Simulation summary

* Na6Cu3Ti2GeO12 [C2/m]: r²SCAN, with HSE06's ε∞ frequency of the highest optical mode at the Γ point (LO–TO splitting included) 687 1/cm, static birefringence Δn(0) 3.26